formula & space group & functional & colour CIELAB (L*) & colour CIELAB (a*) & colour CIELAB (b*) & colour CIELAB (C*) \\
\hline
LaMg₄Ni₂ & Cmmm & r2SCAN meta-GGA & 85 & 0.00 & 0.00 & 0.00 \\
Ca₂InBiN & P4/mmm & r2SCAN meta-GGA & 77 & 0.00 & -3 & 3 \\
K₃Ag₄F₁₂ & Im3̄ & r2SCAN meta-GGA & 92 & -6 & 15 & 16 \\
Ba₃Au₂Zn & P4/mmm & r2SCAN meta-GGA & 73 & 0.00 & 4 & 4 \\
Au₈Zn₂Al & C2/m & r2SCAN meta-GGA & 87 & 0.00 & 8 & 8 \\
Sr₂AuSn₃ & Fmmm & r2SCAN meta-GGA & 75 & 0.00 & 3 & 3 \\
AuSc₅Se₄ & I4/m & r2SCAN meta-GGA & 73 & 0.00 & 9 & 9 \\
ScNb₅C₃ & C2/m & r2SCAN meta-GGA & 76 & 0.00 & 1 & 1 \\